Calculated properties

CsRuOsO₆ (Imma, orthorhombic) by r2SCAN → E_form -1.33 eV per atom